Q: What does HSE06 give for K2SiTe3 [C2/m]?
A: The theoretical direct band gap is 1.65 eV.

Q: What does PBE give for orthorhombic Be2NiSiS4 [Pmn2_1]?
A: The magnetic moment per atom is 0.0 Bohr magnetons per atom.

Task: estimate the r2SCAN+rVV10 result for monoclinic TlAg3Se2 [C2/m].
Answer: magnetic moment per atom 0.0 Bohr magnetons per atom

Task: estimate the r2SCANh result for orthorhombic Lu2ZnHfO6 [Ibca].
Answer: magnetic moment per atom 0.0 Bohr magnetons per atom

Q: What does r2SCAN+D4 give for monoclinic HgWO4 (mercury tungstate) [C2/c]?
A: The ΔH_f is -1.7 eV atom⁻¹.
As measured, it has a formation enthalpy of -937 kJ/mol (298 K).

Task: estimate the LDA result for half-Heusler TiPdGe (external pressure of 5 GPa).
Answer: theoretical E_gap 0.8 eV

Q: What does PBEsol give for B1 lanthanum phosphide (remark: doubtful)?
A: The average DOS within approximately ±0.2 eV of the Fermi level is 0.115 states/eV per atom.

Q: What does r2SCAN give for monoclinic Cs2AgAlC6 [Cm]?
A: The magnetic moment per atom is 0.0 Bohr magnetons per atom.